First-principles data

VZrMgSrO6 in F-43m | GGA-PBEsol (remark: another spin order may be lower) | total spin moment: 0.97 μB/formula unit
AlCuNi2 in I4/mmm | r²SCAN | magnetic moment: 0.00 μB per formula unit
Sr2TiRuO6 in P4/mbm | WC | total magnetic moment: 1.4 μB/formula unit
CuCsBr2 in Cmcm | r²SCAN | total spin moment per formula unit: 0.00 μB
FeMg3Si2O8 in Pmc21 | PBE+U (remark: other calculations of this phase find no net moment) | M_tot: 4.00 μB per formula unit
PbSb2S4 in R-3m | HSE | total magnetic moment: 0.00 μB per formula unit
USbTe in P4/nmm | GGA-PBEsol | total spin moment: 2.57 μB/formula unit
In2B3 in P-3m1 | r²SCAN | total magnetic moment per formula unit: 0.00 μB
Co2Sr3O6 in I4/mmm | HSE (remark: another spin order may be lower) | net moment per formula unit: 4.00 μB
Ir2VNbO8 in Immm | GGA-PBEsol (remark: another spin order may be lower) | magnetic moment per formula unit: 0.81 μB
Al8Mo4U in I4/mmm | r2SCAN+SOC (remark: another spin order may be lower) | total magnetic moment per formula unit: 1.33 μB
Eu4Mg3H14 in P-62m | r²SCAN | total magnetic moment: 28.00 μB/formula unit
Ni7Ir in Fm-3m | WC | total magnetic moment: 3.98 μB/formula unit
TlMn2Sb2 in Iba2 | GGA-PBE | magnetic moment: 0.00 μB/formula unit
Cu3KSe3 in Pm-3n | GGA-PBEsol | net magnetic moment: 0.00 μB/formula unit
SnGa2Fe in P42/mnm | r²SCAN | M_tot: 1.0 μB per formula unit
Sm-211 (CuSm2BaO5) | PBE+D3 (remark: in its own antiferromagnetic order; 4f moments left out) | total spin moment: 0.00 μB per formula unit
Gd2(C3H2O6)3·6H2O in R32 | r2SCAN+rVV10 | total spin moment per formula unit: 14.00 μB
TaW4 in I4/m | r²SCAN | net magnetic moment per f.u.: 0.00 Bohr magnetons
Pb3CoMn2 in Cmmm | r²SCAN | total spin moment: 9.28 μB/formula unit
LiAlSiTe4 in I-4 | HSEsol | total magnetic moment: 0.00 μB per formula unit
Hf7Ba2O16 in R-3 | r2SCAN+rVV10 | magnetic moment per formula unit: 0.00 μB
CoSn2 in I4/mcm | GGA-PBEsol | total spin moment: 0.00 μB per formula unit
Tl5USe5 in C2/m | r2SCAN+rVV10 | magnetic moment: 0.00 μB per formula unit
PbCo2Fe in Fm-3m | HISS | net moment: 6.99 μB/formula unit
In2Sc2N3 in R-3m | r²SCAN | total spin moment: 0.00 μB per formula unit
stannite-type SnHgCu2Te4 | r²SCAN | M_tot: 0.00 μB per formula unit
AlNi6Ge in P4/mmm | r²SCAN | total spin moment: 1.29 μB per formula unit
Al3Ni5Si7 in I-4m2 | r²SCAN | net moment per formula unit: 0.00 μB
CoRu6Mo3 in P3m1 | r²SCAN (remark: another spin order may be lower) | magnetic moment: 1.80 μB/formula unit
Mn3Ac2O9 in I23 | r²SCAN | magnetic moment per formula unit: 0.00 μB
Mg3WN4 in P2/c | HSE | magnetic moment: 0.00 μB per formula unit